Simulation summary

At the r²SCAN level, Sc3ZrNi [C2/m, No. 12] shows a magnetization of 0.067 T and a degree of spin polarisation at the Fermi energy of 8 %.
According to r²SCAN, CaFe3Al9 [C2/m, No. 12] has a C11 of 232 GPa, a C12 of 43.1 GPa, a C13 of 39.9 GPa, a C22 of 190 GPa, a C23 of 61.3 GPa and a C33 of 209 GPa.
At the r²SCAN+rVV10 level, BaSn2S3 [P21/m] shows a C44 of 30.2 GPa, a C55 of 20.7 GPa, a C66 of 24.8 GPa, a C15 of -3.2 GPa, a C25 of 0.5 GPa and a C35 of 0.4 GPa.
At the revTPSS level, Hf4AgGa [I422] shows a heat of formation of -0.18 eV atom⁻¹.
At the LDA against the same mixture relaxed again level, Hf5Si3 [P6_3/mcm, No. 193] (compare: mixture) shows a ΔE_LDA vs. competing-phase mixture of 35 meV/atom.
At the r²SCAN+U level, CsFeAsF6 [C2] shows an average on-site plus induced spin moment μ_s per Fe of 4 Bohr magnetons.
According to r²SCAN, O-site F in zircon-type ZrSiO4 has a metastable (+1/0) charge transition level above the VBM of 4.99 eV.
According to r²SCAN+rVV10, Cu2B2SeS3 [C2, No. 5] has a cell volume per atom of 14.6 Å^3/atom.